Calculated properties

wolframite InTaO4 (P2/c), Ta on In's site by r2SCAN with HSE06 band edges -> PL band width W(300 K) for hole capture by the +1 state 0.52 eV
SrZn2O3 (Cmc21) by r2SCAN+rVV10 -> density 5.26 g cm⁻³, energy above the convex hull of competing phases 34 meV/atom, cohesion energy 4.42 eV per atom